First-principles data

KDy(C2O4)(SO4)·H2O (P2_1/c, monoclinic) / r2SCAN+rVV10 / quadrupole coupling size (S): 2.44 MHz / highest NQR line (S): 1.32 MHz
barium strontium copper oxide (BaSrCu2O4) (Amm2, orthorhombic) / r2SCAN+U / quadrupole coupling size (Sr): 26.7 MHz / highest NQR line (Sr): 4.35 MHz
CaAuAl intermetallic (Pnma, orthorhombic) / r²SCAN / quadrupole coupling size (Al): 3.08 MHz / highest NQR line (Al): 0.844 MHz
LaSc2Ag2Sn2 intermetallic (R-3m, rhombohedral) / r²SCAN / quadrupole coupling size (Sc): 2.75 MHz / highest NQR line (Sc): 0.589 MHz / field gradient Vzz (Ag): -2.57 ×10²¹ V/m² / field gradient's asymmetry (Ag): 0.00 / field gradient Vzz (Sn): -8.17 ×10²¹ V/m² / field gradient's asymmetry (Sn): 0.00